{"formula": "monoclinic V3NiC", "sg": "P21/m, monoclinic", "xc": "DFT-r2SCAN", "electric field gradient V_zz at Ni [×10²¹ V/m²]": -2.49, "asymmetry parameter of the electric field gradient at Ni": 0.07, "magnitude of C_Q(Ni) [MHz]": 9.75, "frequency of the uppermost Ni NQR line [MHz]": 4.88, "electric field gradient V_zz at C [×10²¹ V/m²]": 0.30, "asymmetry parameter of the electric field gradient at C": 0.16}
{"formula": "Sb in place of Si at the interface of SiO2 on Si(111), graded model", "case": "1.95×10¹⁴ per cm²", "xc": "DFT-HSE06", "remark": "a nearly equal site gives another shift; includes band bending; an idealized interface; this method failed its lab check", "dopant-induced potential step at the SiO2/Si interface (positive when SiO2 bands rise relative to Si) [eV]": -0.75}
{"formula": "Heusler Au2HfIn", "xc": "DFT-r2SCAN", "ħω_ph at 50% of cumulative ρ(77 K) [meV]": 5.8}
{"formula": "Sc6CrGa2", "sg": "P-62m", "xc": "DFT-r2SCAN", "magnitude of C_Q(Ga) [MHz]": 46.3, "frequency of the uppermost Ga NQR line [MHz]": 23.2}
{"formula": "bixbyite In2O3", "case": "vacancy on the oxygen sublattice", "xc": "r2SCAN with HSE06 band edges", "remark": "further charges may be stable", "300 K emission peak width (FWHM) for capture of a VBM hole by the +1 charge state [eV]": 0.44}
{"formula": "cubic Mo3Ge(111) on a hexagonal Zr2N2S(0001) substrate", "xc": "r2SCAN+rVV10", "shortest nearest-neighbor distance across the interface [Å]": 2.01, "interface dipole potential step ΔV [eV]": -0.272}
{"formula": "Ti2CSe", "sg": "P63/mmc", "xc": "DFT-r2SCAN", "reflectivity at 450 nm [%]": 32, "reflectivity at 550 nm [%]": 41, "reflectivity at 633 nm [%]": 47, "reflectivity at 650 nm [%]": 48}
{"formula": "orthorhombic Zr3RhPt2ZnIn2", "sg": "Amm2, orthorhombic", "xc": "DFT-r2SCAN", "3d orbital population per Zn atom (occupied states)": 9.9, "mean energy of the filled zinc 3d states measured from the Fermi level [eV]": -7.17, "5s orbital population per In atom (occupied states)": 1.1, "mean energy of the filled indium 5s states measured from the Fermi level [eV]": -6.23, "5p orbital population per In atom (occupied states)": 2.4, "mean energy of the filled indium 5p states measured from the Fermi level [eV]": -2.91}